Simulation summary

* Al4GaNi (I4_1/amd, tetragonal): DFT (r2SCAN) product of resistivity and electron mean free path along the least favourable axis 15.8 ×10⁻¹⁶ Ω m²
* Al2Ga3Y3 (Cmcm, orthorhombic): DFT (r2SCAN) product of resistivity and electron mean free path along the least favourable axis 40.1 ×10⁻¹⁶ Ω m², spin polarization P of the electric current 8 %
* Pd2Ba3Sb4 (C2/m, monoclinic): r2SCAN+rVV10 product of resistivity and electron mean free path along the least favourable axis 80.2 ×10⁻¹⁶ Ω m²
* NiIr4Ga5 (P4/mmm): DFT (r2SCAN) product of resistivity and electron mean free path along the least favourable axis 20.4 ×10⁻¹⁶ Ω m²
* RhFeYbGe2 (I-4m2, tetragonal): DFT (r2SCAN) product of resistivity and electron mean free path along the least favourable axis 34.8 ×10⁻¹⁶ Ω m²
* PdIrRhNi (P4mm, tetragonal): DFT (r2SCAN) product of resistivity and electron mean free path along the least favourable axis 13.4 ×10⁻¹⁶ Ω m²
* SrCaPd (P21/m): r2SCAN+rVV10 product of resistivity and electron mean free path along the least favourable axis 35.4 ×10⁻¹⁶ Ω m², spin polarization P of the electric current -3 %
* In9Mg3Ca (C2/m, monoclinic): DFT (r2SCAN) product of resistivity and electron mean free path along the least favourable axis 14.9 ×10⁻¹⁶ Ω m²
* IrRuV2 (P2_1/m, monoclinic): DFT (r2SCAN) product of resistivity and electron mean free path along the least favourable axis 19.7 ×10⁻¹⁶ Ω m², spin polarization P of the electric current -4 %
* GdCuPb (P63/mmc): DFT (r2SCAN) product of resistivity and electron mean free path along the least favourable axis 70.9 ×10⁻¹⁶ Ω m²
* Ga2Pd2Mg3 (R-3m, rhombohedral): DFT (r2SCAN) product of resistivity and electron mean free path along the least favourable axis 59.4 ×10⁻¹⁶ Ω m²
* SrMg2In (P4/nmm): DFT (r2SCAN) product of resistivity and electron mean free path along the least favourable axis 100 ×10⁻¹⁶ Ω m²
* Ca3Zn4Ge2 (C2/m): DFT (r2SCAN) product of resistivity and electron mean free path along the least favourable axis 42.6 ×10⁻¹⁶ Ω m²
* AuAg2F3 (C2/m, monoclinic): DFT (r2SCAN) product of resistivity and electron mean free path along the least favourable axis 324 ×10⁻¹⁶ Ω m², spin polarization P of the electric current -5 %
* AlGaV4N2 (P-6m2, hexagonal): DFT (r2SCAN) product of resistivity and electron mean free path along the least favourable axis 50.4 ×10⁻¹⁶ Ω m²
* Pt3Ca2 (Cmce, orthorhombic): DFT (r2SCAN) product of resistivity and electron mean free path along the least favourable axis 48.2 ×10⁻¹⁶ Ω m²